Calculated properties

formula, space group, experimental value, theory, remark, result
tetragonal C8H8Cl2CoN4, I4_122, -, r2SCAN+rVV10 shifted to the HSE06 gap, -, refractive index at long wavelengths 1.73; electronic permittivity 3.00; refractive index at 589 nm 1.77; birefringence at long wavelengths 0.013; birefringence at 589 nm 0.016; Abbe number 30
cubic MgTiIrAl, F-43m, -, r2SCAN shifted to the HSE06 gap, -, refractive index at long wavelengths 4.20; electronic permittivity 17.6; refractive index at 589 nm 6.45; onset of direct absorption at 1 per μm 1.91 eV; computed onset above band gap 0.29 eV; onset of direct absorption at 10 per μm 2.00 eV
Ba4U3O10, C2, -, r2SCAN+U shifted to the HSE06 gap, -, refractive index at long wavelengths 2.09; electronic permittivity 4.35; refractive index at 589 nm 2.30; birefringence at long wavelengths 0.006; birefringence at 589 nm 0.121; onset of direct absorption at 1 per μm 2.10 eV
monoclinic AgAsOS, P2_1, -, r2SCAN shifted to the HSE06 gap, -, refractive index at long wavelengths 2.31; electronic permittivity 5.36; refractive index at 589 nm 2.46; birefringence at long wavelengths 0.094; birefringence at 589 nm 0.134; Abbe number 10
rhombohedral RbIBrF, R3m, -, r2SCAN+rVV10 shifted to the HSE06 gap, -, refractive index at long wavelengths 1.73; electronic permittivity 3.00; refractive index at 589 nm 1.78; birefringence at long wavelengths 0.493; birefringence at 589 nm 0.562; Abbe number 20
LaNpO2I2, P4mm, -, r2SCAN+rVV10 shifted to the HSE06 gap, -, refractive index at long wavelengths 2.11; electronic permittivity 4.44; refractive index at 589 nm 2.17; birefringence at long wavelengths 0.112; birefringence at 589 nm 0.131; Abbe number 24
rhombohedral NaCd2Zn2P3, R-3m, -, r2SCAN shifted to the HSE06 gap, -, refractive index at long wavelengths 3.15; electronic permittivity 9.92; refractive index at 589 nm 3.68; birefringence at long wavelengths 0.189; birefringence at 589 nm 0.147; onset of direct absorption at 1 per μm 1.14 eV
cubic Fr2TlAlH6, Fm-3m, -, r2SCAN shifted to the HSE06 gap, -, refractive index at long wavelengths 2.28; electronic permittivity 5.21; refractive index at 589 nm 2.55; onset of direct absorption at 1 per μm 2.74 eV; computed onset above band gap 1.00 eV; onset of direct absorption at 10 per μm 2.82 eV
monoclinic KAu(SeO4)2, C2/m, -, r2SCAN shifted to the HSE06 gap, -, refractive index at long wavelengths 1.87; electronic permittivity 3.51; refractive index at 589 nm 1.93; birefringence at long wavelengths 0.244; birefringence at 589 nm 0.289; Abbe number 20
TlSrPuBr6, P-31c, -, r2SCAN+rVV10 shifted to the HSE06 gap, -, refractive index at long wavelengths 1.76; electronic permittivity 3.08; refractive index at 589 nm 1.78; birefringence at long wavelengths 0.028; birefringence at 589 nm 0.030; Abbe number 37
rhombohedral KAtO3, R3m, -, r2SCAN shifted to the HSE06 gap, -, refractive index at long wavelengths 2.31; electronic permittivity 5.34; refractive index at 589 nm 2.66; birefringence at long wavelengths 0.163; birefringence at 589 nm 0.389; onset of direct absorption at 1 per μm 2.11 eV
YAuO2, P63/mmc, -, r2SCAN shifted to the HSE06 gap, -, refractive index at long wavelengths 2.24; electronic permittivity 5.02; refractive index at 589 nm 2.35; birefringence at long wavelengths 0.125; birefringence at 589 nm 0.188; Abbe number 14
triclinic AgCoF6, P-1, -, r2SCAN+U+rVV10 shifted to the HSE06 gap, -, refractive index at long wavelengths 2.01; electronic permittivity 4.02; refractive index at 589 nm 2.34; birefringence at long wavelengths 0.462; birefringence at 589 nm 0.735; onset of direct absorption at 1 per μm 2.23 eV
monoclinic Na3Ce2YS6, C2/m, -, r2SCAN shifted to the HSE06 gap, -, refractive index at long wavelengths 2.06; electronic permittivity 4.25; refractive index at 589 nm 2.12; birefringence at long wavelengths 0.107; birefringence at 589 nm 0.126; Abbe number 21
monoclinic AgNpO4, P2_1/c, -, r2SCAN shifted to the HSE06 gap, -, refractive index at long wavelengths 2.46; electronic permittivity 6.06; refractive index at 589 nm 2.95; birefringence at long wavelengths 0.478; birefringence at 589 nm 0.918; onset of direct absorption at 1 per μm 2.08 eV
Cs2KGaI4, P2/m, -, r2SCAN+rVV10 shifted to the HSE06 gap, -, refractive index at long wavelengths 1.89; electronic permittivity 3.57; refractive index at 589 nm 1.96; birefringence at long wavelengths 0.016; birefringence at 589 nm 0.022; Abbe number 17
RbSm3F10, Fm-3m, -, r2SCAN shifted to the HSE06 gap, 4f levels left out, refractive index at long wavelengths 1.52; electronic permittivity 2.33; refractive index at 589 nm 1.53; Abbe number 99; onset of direct absorption at 1 per μm 9.26 eV; computed onset above band gap 0.26 eV
orthorhombic C10H8CdCl2N2, Pban, -, r2SCAN+rVV10 shifted to the HSE06 gap, -, refractive index at long wavelengths 1.81; electronic permittivity 3.29; refractive index at 589 nm 1.86; birefringence at long wavelengths 0.322; birefringence at 589 nm 0.368; Abbe number 24
MgFeTeO6, P312, -, r2SCAN+U shifted to the HSE06 gap, -, refractive index at long wavelengths 2.25; electronic permittivity 5.07; refractive index at 589 nm 2.44; birefringence at long wavelengths 0.492; birefringence at 589 nm 0.984; onset of direct absorption at 1 per μm 1.96 eV
tetragonal In2AlP3, I-4m2, -, r2SCAN shifted to the HSE06 gap, -, refractive index at long wavelengths 2.90; electronic permittivity 8.41; refractive index at 589 nm 3.29; birefringence at long wavelengths 0.020; birefringence at 589 nm 0.061; onset of direct absorption at 1 per μm 2.15 eV
trigonal RaSr2Se3, P-3m1, -, r2SCAN+rVV10 shifted to the HSE06 gap, -, refractive index at long wavelengths 2.18; electronic permittivity 4.74; refractive index at 589 nm 2.29; birefringence at long wavelengths 0.011; birefringence at 589 nm 0.017; Abbe number 13
monoclinic PbCrF5, C2/c, -, r2SCAN+U shifted to the HSE06 gap, -, refractive index at long wavelengths 1.63; electronic permittivity 2.67; refractive index at 589 nm 1.65; birefringence at long wavelengths 0.048; birefringence at 589 nm 0.051; Abbe number 46
tetragonal RbK2TaSe4, I-42m, -, r2SCAN+rVV10 shifted to the HSE06 gap, -, refractive index at long wavelengths 2.14; electronic permittivity 4.56; refractive index at 589 nm 2.29; birefringence at long wavelengths 0.002; birefringence at 589 nm 0.003; Abbe number 8.0
rhombohedral CaIr(BO3)2, R-3, -, r2SCAN shifted to the HSE06 gap, -, refractive index at long wavelengths 2.14; electronic permittivity 4.58; birefringence at long wavelengths 0.259; birefringence at 589 nm 1.141; onset of direct absorption at 1 per μm 1.93 eV
HgH2SeBr2, Cmc21, -, r2SCAN+rVV10 shifted to the HSE06 gap, -, refractive index at long wavelengths 2.15; electronic permittivity 4.62; refractive index at 589 nm 2.26; birefringence at long wavelengths 0.147; birefringence at 589 nm 0.157; Abbe number 12
trigonal NpTiI6, P-31m, -, r2SCAN+U+rVV10 shifted to the HSE06 gap, -, refractive index at long wavelengths 2.18; electronic permittivity 4.76; refractive index at 589 nm 2.46; birefringence at long wavelengths 0.195; birefringence at 589 nm 0.583; onset of direct absorption at 1 per μm 2.22 eV
Eu4B4O11F2, C2/c, -, r2SCAN shifted to the HSE06 gap, -, refractive index at long wavelengths 1.98; electronic permittivity 3.93; refractive index at 589 nm 2.11; birefringence at long wavelengths 0.101; birefringence at 589 nm 0.141; Abbe number 5.8
monoclinic CuSe2Cl, P2_1/c, -, r2SCAN+rVV10 shifted to the HSE06 gap, -, refractive index at long wavelengths 2.78; electronic permittivity 7.73; refractive index at 589 nm 3.63; birefringence at long wavelengths 0.532; birefringence at 589 nm 1.346; onset of direct absorption at 1 per μm 1.73 eV
Li4GaRh3O8, R-3m, -, r2SCAN shifted to the HSE06 gap, -, refractive index at long wavelengths 2.24; electronic permittivity 5.03; refractive index at 589 nm 2.33; birefringence at long wavelengths 0.220; birefringence at 589 nm 0.252; Abbe number 19
low-barium disilicate, -, "refractive index = 1.617 (sanbornite (β, orthorhombic), at 589 nm, single value for biaxial crystal)", r2SCAN shifted to the HSE06 gap, -, refractive index at long wavelengths 1.60; electronic permittivity 2.54; refractive index at 589 nm 1.61; birefringence at long wavelengths 0.020; birefringence at 589 nm 0.021; Abbe number 67
triclinic C15H13BrO4, P-1, -, r2SCAN+rVV10 shifted to the HSE06 gap, -, refractive index at long wavelengths 1.74; electronic permittivity 3.03; refractive index at 589 nm 1.77; birefringence at long wavelengths 0.255; birefringence at 589 nm 0.285; Abbe number 31
trigonal Ba3Se2S, P-3m1, -, r2SCAN+rVV10 shifted to the HSE06 gap, -, refractive index at long wavelengths 2.16; electronic permittivity 4.67; refractive index at 589 nm 2.28; birefringence at long wavelengths 0.002; birefringence at 589 nm 0.002; Abbe number 12